Tl2PbIn2Cl6 [C2/m, #12] by r2SCAN+rVV10 → number of 5s electrons per indium atom in filled states 1.8, occupied In 5s band center relative to the valence band maximum -2.53 eV, number of 5p electrons per indium atom in filled states 0.9, number of 3p electrons per chlorine atom in filled states 5.4, occupied Cl 3p band center relative to the valence band maximum -2.97 eV
Hf7SiO16 [P1, #1] by r2SCAN meta-GGA → Pugh ratio (K/G) 2.37, longitudinal elastic wave velocity (vl) 5.34 km s⁻¹, shear sound velocity 2.77 km s⁻¹, mean sound speed 3.10 km s⁻¹, Debye temperature 413 K, κL,min 1.2 W/(m K)
CaRh2Sn2 [I4/mmm, #139] by r2SCAN meta-GGA → DOS at the Fermi level (SOC included) 0.34 per eV per atom
TeSe5 [C2] by Boltzmann equation in r2SCAN+rVV10 → relative coherence contribution to the lattice thermal conductivity at 300 K (BTE, r2SCAN) 6.26 %, κL anisotropy (max/min) at 300 K from the r²SCAN phonon BTE 3.50, smallest principal value of the lattice thermal conductivity tensor at 300 K from the Boltzmann transport equation with r²SCAN 0.82 W/(m K), average phonon linewidth-to-frequency ratio at 300 K from the Boltzmann transport equation with r2SCAN 2.59 %, directionally averaged lattice thermal conductivity κL at 300 K from the r2SCAN phonon BTE 1.55 W/(m K)
SrRh2Ga2 [Fddd, #70] by optB88-vdW → theoretical energy band gap 0.0 eV
PtGa [P6_3/mmc, #194] by r2SCAN meta-GGA → number of 5d electrons per platinum atom in filled states 9.0, centre of gravity of the occupied Pt 5d states with respect to the Fermi energy -3.69 eV, number of 4s electrons per gallium atom in filled states 1.2, centre of gravity of the occupied Ga 4s states with respect to the Fermi energy -6.76 eV, number of 4p electrons per gallium atom in filled states 1.9, centre of gravity of the occupied Ga 4p states with respect to the Fermi energy -4.12 eV
Ra2UTiO6 [I4/mmm] by r2SCAN+U → number of 6d electrons per uranium atom in filled states 1.8, occupied U 6d band center relative to the valence band maximum -5.11 eV, number of 5f electrons per uranium atom in filled states 2.6, occupied U 5f band center relative to the valence band maximum -2.80 eV, number of 3d electrons per titanium atom in filled states 2.1, occupied Ti 3d band center relative to the valence band maximum -2.92 eV
CsGaCl3 [Fm-3m] by r2SCAN meta-GGA → reciprocal of the direction-averaged inverse hole effective mass 0.742 m₀, polycrystalline shear modulus in the Voigt-Reuss-Hill approximation 11.49 GPa, Young's modulus (Voigt–Reuss–Hill average) 29.55 GPa, E − E(Pm-3m) -61.26 meV atom⁻¹, Poisson's ratio νH in the Hill approximation 0.286